DFT results

At the DFT-LDA level, TaNbTe4 in R3m shows a cell volume (hexagonal axes, 18 atoms) of 448.9 Å³ and a volume per atom of 24.94 Å³. At the DFT (PBEsol) level, cubic wolfram in Im-3m shows a unit cell volume (2 atoms) of 31.38 Å³. According to EAM (force field), orthorhombic FePtNi2 in Pmmm has a unit cell volume of 46.14 Å³ and a number of formula units Z of 1. According to SevenNet-l3i5 (machine-learned potential), monoclinic silver metagermanate in Cc has a unit cell volume (Z = 4) of 376.4 Å³. At the DFT (PBEsol) level, orthorhombic Ti3Ir2NiGa2Al in Amm2 shows a unit cell volume of 258.6 Å³ and a number of formula units Z of 2. According to r2SCAN+rVV10, rhombohedral MgSnGe2O6 in R3 has a cell volume V (hexagonal axes) of 407.1 Å³ and a number of formula units Z of 3. At the r2SCAN meta-GGA level, Zr2Ni3Pd3 in P3m1 shows a conventional cell volume (Z = 2) of 232.2 Å³. At the r2SCAN+U level, cubic Cs2Mo6O19 in Fm-3m shows a volume of the unit cell (108 atoms) of 1851 Å³ and a volume per atom of 17.14 Å³. According to r2SCAN meta-GGA, niobium tin carbide MAX phase in P63/mmc has a unit cell volume of 127.3 Å³ and a number of formula units Z of 2. At the r2SCAN meta-GGA level, orthorhombic Mo3O7F2 in Amm2 shows a cell volume (48 atoms) of 674.4 Å³ and a volume per atom of 14.05 Å³. According to DFT (PBE), cubic Ti6Co7Ga16 in Fm-3m has a volume of the unit cell of 1650 Å³, a number of atoms in the cell of 116 and a volume per atom of 14.22 Å³. At the DFT (PBEsol) level, monoclinic AgCrHfS4 in P2/m shows a volume of the unit cell (Z = 1) of 135.0 Å³.